- orthorhombic intermetallic Sr4ZnGa3 (Imm2): DFT-r2SCAN volume-specific absorption cross-section σ_abs/V of a small sphere in H₂O (400–700 nm) 28 μm²/μm³, volume-specific absorption cross-section σ_abs/V of a small sphere in H₂O (700–1350 nm) 8.5 μm²/μm³
- tetragonal intermetallic Sr2MgCu4Sn3 (P-4m2): DFT-r2SCAN volume-specific absorption cross-section σ_abs/V of a small sphere in H₂O (400–700 nm) 23 μm²/μm³, volume-specific absorption cross-section σ_abs/V of a small sphere in H₂O (700–1350 nm) 7.0 μm²/μm³
- Rh5ZnB2 (Immm): DFT-r2SCAN volume-specific absorption cross-section σ_abs/V of a small sphere in H₂O (400–700 nm) 16 μm²/μm³, volume-specific absorption cross-section σ_abs/V of a small sphere in H₂O (700–1350 nm) 4.4 μm²/μm³
- hexagonal Y3NiAl3Ge2 (yttrium nickel aluminum germanide) (P-62m): DFT-r2SCAN volume-specific absorption cross-section σ_abs/V of a small sphere in H₂O (400–700 nm) 11 μm²/μm³, volume-specific absorption cross-section σ_abs/V of a small sphere in H₂O (700–1350 nm) 4.1 μm²/μm³
- hexagonal intermetallic CaZnGa (P-6m2): DFT-r2SCAN volume-specific absorption cross-section σ_abs/V of a small sphere in H₂O (400–700 nm) 28 μm²/μm³, volume-specific absorption cross-section σ_abs/V of a small sphere in H₂O (700–1350 nm) 3.5 μm²/μm³
- Sr2NiZn2 (C2/m): DFT-r2SCAN volume-specific absorption cross-section σ_abs/V of a small sphere in H₂O (400–700 nm) 26 μm²/μm³, volume-specific absorption cross-section σ_abs/V of a small sphere in H₂O (700–1350 nm) 7.0 μm²/μm³
- orthorhombic LaGaSnGe (lanthanum gallium tin germanide) (Pmmm): DFT-r2SCAN volume-specific absorption cross-section σ_abs/V of a small sphere in H₂O (400–700 nm) 13 μm²/μm³, volume-specific absorption cross-section σ_abs/V of a small sphere in H₂O (700–1350 nm) 2.6 μm²/μm³
- tetragonal intermetallic Mn2CoAl (P4mm): DFT-r2SCAN volume-specific absorption cross-section σ_abs/V of a small sphere in H₂O (400–700 nm) 12 μm²/μm³, volume-specific absorption cross-section σ_abs/V of a small sphere in H₂O (700–1350 nm) 5.3 μm²/μm³
- cubic intermetallic HfNb2Ir (F-43m): DFT-r2SCAN volume-specific absorption cross-section σ_abs/V of a small sphere in H₂O (400–700 nm) 11 μm²/μm³, volume-specific absorption cross-section σ_abs/V of a small sphere in H₂O (700–1350 nm) 3.1 μm²/μm³
- RuZn2Al (Immm): DFT-r2SCAN volume-specific absorption cross-section σ_abs/V of a small sphere in H₂O (400–700 nm) 12 μm²/μm³, volume-specific absorption cross-section σ_abs/V of a small sphere in H₂O (700–1350 nm) 3.8 μm²/μm³
- orthorhombic intermetallic TiV5Mo6 (Immm): DFT-r2SCAN volume-specific absorption cross-section σ_abs/V of a small sphere in H₂O (400–700 nm) 10 μm²/μm³, volume-specific absorption cross-section σ_abs/V of a small sphere in H₂O (700–1350 nm) 4.2 μm²/μm³
- orthorhombic intermetallic CaAu (Cmcm): DFT-r2SCAN volume-specific absorption cross-section σ_abs/V of a small sphere in H₂O (400–700 nm) 33 μm²/μm³, volume-specific absorption cross-section σ_abs/V of a small sphere in H₂O (700–1350 nm) 7.3 μm²/μm³
- Ba3Mg2Ag7 (R-3m): DFT-r2SCAN volume-specific absorption cross-section σ_abs/V of a small sphere in H₂O (400–700 nm) 33 μm²/μm³, volume-specific absorption cross-section σ_abs/V of a small sphere in H₂O (700–1350 nm) 4.1 μm²/μm³
- orthorhombic intermetallic YbAu (Pnma): DFT-r2SCAN volume-specific absorption cross-section σ_abs/V of a small sphere in H₂O (400–700 nm) 30 μm²/μm³, volume-specific absorption cross-section σ_abs/V of a small sphere in H₂O (700–1350 nm) 4.6 μm²/μm³
- orthorhombic Sc4AgS2 (scandium silver sulfide) (Cmcm): DFT-r2SCAN volume-specific absorption cross-section σ_abs/V of a small sphere in H₂O (400–700 nm) 25 μm²/μm³, volume-specific absorption cross-section σ_abs/V of a small sphere in H₂O (700–1350 nm) 7.8 μm²/μm³
- orthorhombic intermetallic Mg8RhIr2 (Immm): DFT-r2SCAN volume-specific absorption cross-section σ_abs/V of a small sphere in H₂O (400–700 nm) 20 μm²/μm³, volume-specific absorption cross-section σ_abs/V of a small sphere in H₂O (700–1350 nm) 5.6 μm²/μm³
- monoclinic intermetallic Ca3Ni4In7 (C2/m): DFT-r2SCAN volume-specific absorption cross-section σ_abs/V of a small sphere in H₂O (400–700 nm) 20 μm²/μm³, volume-specific absorption cross-section σ_abs/V of a small sphere in H₂O (700–1350 nm) 4.7 μm²/μm³
- Mg3Ag4Zn2In2 (P-3m1): DFT-r2SCAN volume-specific absorption cross-section σ_abs/V of a small sphere in H₂O (400–700 nm) 9.5 μm²/μm³, volume-specific absorption cross-section σ_abs/V of a small sphere in H₂O (700–1350 nm) 3.9 μm²/μm³
- hexagonal intermetallic LaScAl6 (P-6m2): DFT-r2SCAN volume-specific absorption cross-section σ_abs/V of a small sphere in H₂O (400–700 nm) 10 μm²/μm³, volume-specific absorption cross-section σ_abs/V of a small sphere in H₂O (700–1350 nm) 3.6 μm²/μm³
- orthorhombic ZrTa2NbB4 (zirconium tantalum niobium boride) (Pmm2): DFT-r2SCAN volume-specific absorption cross-section σ_abs/V of a small sphere in H₂O (400–700 nm) 13 μm²/μm³, volume-specific absorption cross-section σ_abs/V of a small sphere in H₂O (700–1350 nm) 4.6 μm²/μm³
- orthorhombic AgBiSe3 (silver bismuth selenide) (Cmcm): r²SCAN+rVV10 volume-specific absorption cross-section σ_abs/V of a small sphere in H₂O (400–700 nm) 11 μm²/μm³, volume-specific absorption cross-section σ_abs/V of a small sphere in H₂O (700–1350 nm) 4.8 μm²/μm³
- ScTi2TaN4 (P2/m): DFT-r2SCAN volume-specific absorption cross-section σ_abs/V of a small sphere in H₂O (400–700 nm) 51 μm²/μm³, volume-specific absorption cross-section σ_abs/V of a small sphere in H₂O (700–1350 nm) 1.6 μm²/μm³
- Sc6Ag5Bi (Immm): DFT-r2SCAN volume-specific absorption cross-section σ_abs/V of a small sphere in H₂O (400–700 nm) 19 μm²/μm³, volume-specific absorption cross-section σ_abs/V of a small sphere in H₂O (700–1350 nm) 9.3 μm²/μm³
- Ag4ZnGa5 (C2/m): DFT-r2SCAN volume-specific absorption cross-section σ_abs/V of a small sphere in H₂O (400–700 nm) 12 μm²/μm³, volume-specific absorption cross-section σ_abs/V of a small sphere in H₂O (700–1350 nm) 2.3 μm²/μm³